DFT results

Crystal, Space group, System, Theory, Gd Mössbauer isomer shift with respect to a source in SmPd3 [mm/s], Gd Mössbauer quadrupole coupling constant e²qQ [mm/s], EFG V_zz (Gd) [×10²¹ V/m²], EFG asymmetry parameter η at the Gd site
gadolinium disulfide, "P2_1/c, No. 14", 155Gd Mössbauer parameters, DFT-r2SCAN, 0.61, -3.32, -7.54, 0.83